First-principles data

We ran MACE-MPA-0 (machine-learned potential) on CdMgSSe (P3m1) and found that its volume of the conventional unit cell is 106.9 Å³ and its number of formula units Z is 1.
When strontium orthogermanate (Ama2, no. 40) is calculated with MACE-MPA-0 (machine-learned potential), the volume of the conventional unit cell is 451.8 Å³ and the number of atoms in the cell is 28.
When Sc5Ga2Sb (Cmcm, no. 63) is calculated with r2SCAN, the volume of the conventional unit cell is 692.2 Å³ and the number of formula units Z is 4.
When HgAl2Te4 (C2, no. 5) is calculated with MACE-MPA-0+D3(BJ) (machine-learned potential), the volume of the conventional unit cell (14 atoms) is 450.3 Å³.
When Cd2Hg2SeTe3 (P3m1, no. 156) is calculated with MACE-MPA-0 (machine-learned potential), the volume of the conventional unit cell is 283.7 Å³ and the number of atoms in the cell is 8.
We ran PET-OMat-S (machine-learned potential) on Ir6Zn3ZrAl2 (Immm, no. 71) and found that its volume of the conventional unit cell (24 atoms) is 349.1 Å³.
When sulvanite-type copper niobium sulfide is calculated with RPBE, the volume of the conventional unit cell is 179.4 Å³ and the number of atoms in the cell is 8.
We ran r2SCAN on Sr2NiAuN (P4/mmm, no. 123) and found that its volume of the conventional unit cell (Z = 1) is 103.7 Å³ and its volume per atom is 20.74 Å³.
We ran r²SCAN+rVV10 on LuAlSe3 (Pnma, no. 62) and found that its volume of the conventional unit cell (Z = 4) is 542.6 Å³ and its volume per atom is 27.13 Å³.
We ran PBEsol on Tc2Al (I4/mmm) and found that its volume of the conventional unit cell is 82.53 Å³ and its number of formula units Z is 2.
We ran PET-MAD-S 1.6 (machine-learned potential) on Sc2Hf2Al3 (P6/mmm, no. 191) and found that its volume of the conventional unit cell is 138.4 Å³, its number of formula units Z is 1 and its volume per atom is 19.77 Å³.
When MgNiIr2 (Cm, no. 8) is calculated with r2SCAN, the volume of the conventional unit cell is 110.1 Å³ and the number of formula units Z is 2.
We ran PBEsol on Mo5Ga2C3 (R-3m, no. 166) and found that its volume of the conventional unit cell (hexagonal axes) is 375.0 Å³ and its number of formula units Z is 3.
When TiTa2Mo (P42/mmc) is calculated with EAM (force field), the volume of the conventional unit cell is 276.3 Å³ and the number of atoms in the cell is 16.
When β-tungsten carbide is calculated with HSE06, the volume of the conventional unit cell is 81.91 Å³, the number of formula units Z is 4 and the volume per atom is 10.24 Å³.
We ran r²SCAN+rVV10 on SrBeGe (P63/mmc) and found that its volume of the conventional unit cell (6 atoms) is 130.9 Å³.
When Ga8As7N (P3m1, no. 156) is calculated with PET-OMat-S (machine-learned potential), the volume of the conventional unit cell (16 atoms) is 351.0 Å³.
When BaSrAlNbO6 (F-43m, no. 216) is calculated with PBEsol, the volume of the conventional unit cell (Z = 4) is 486.7 Å³ and the volume per atom is 12.17 Å³.
We ran r²SCAN+U+rVV10 on GaMoF6 (R-3, no. 148) and found that its volume of the conventional unit cell (hexagonal axes) is 294.0 Å³, its number of atoms in the cell is 24 and its volume per atom is 12.25 Å³.
When β-cobalt is calculated with PBEsol, the volume of the conventional unit cell is 41.52 Å³ and the number of atoms in the cell is 4.
When ScGaInAlN4 (Pm) is calculated with r2SCAN, the volume of the conventional unit cell is 102.8 Å³ and the number of formula units Z is 1.
When LuCoO3 perovskite (Pnma) is calculated with r²SCAN+U, the volume of the conventional unit cell is 199.0 Å³, the number of formula units Z is 4 and the volume per atom is 9.950 Å³.
We ran HISS on TaNb3Ni2 (Amm2, no. 38) and found that its volume of the conventional unit cell is 182.2 Å³, its number of formula units Z is 2 and its volume per atom is 15.18 Å³.
We ran r²SCAN+rVV10 on TlMgAsO4·6H2O (Pmn2_1, no. 31) and found that its volume of the conventional unit cell (Z = 2) is 479.0 Å³.
When Co2MnGe (P4/mmm, no. 123) is calculated with r2SCAN, the volume of the conventional unit cell (Z = 1) is 46.36 Å³ and the volume per atom is 11.59 Å³.
When HfZr2Ni4Ge2Si2 (Immm) is calculated with PBEsol, the volume of the conventional unit cell is 312.7 Å³ and the number of formula units Z is 2.
When RbPd3O6 (C2/m, no. 12) is calculated with r2SCAN, the volume of the conventional unit cell (Z = 2) is 331.4 Å³ and the volume per atom is 16.57 Å³.
We ran CHGNet 0.3.0 (machine-learned potential) on tantalum dioxyfluoride (P4/mmm, no. 123) and found that its volume of the conventional unit cell is 62.23 Å³ and its number of atoms in the cell is 4.
We ran r2SCAN on LiNi3Sn2 (P6/mmm, no. 191) and found that its volume of the conventional unit cell is 97.86 Å³ and its number of atoms in the cell is 6.
We ran r2SCAN on Eu2PtCuAl4 (Amm2, no. 38) and found that its volume of the conventional unit cell is 328.4 Å³ and its number of atoms in the cell is 16.
When La2AsS (P4/mmm, no. 123) is calculated with HSE06, the volume of the conventional unit cell (Z = 1) is 109.4 Å³ and the volume per atom is 27.35 Å³.
We ran PBE on Ru2VSi (Fm-3m) and found that its volume of the conventional unit cell is 208.8 Å³, its number of formula units Z is 4 and its volume per atom is 13.05 Å³.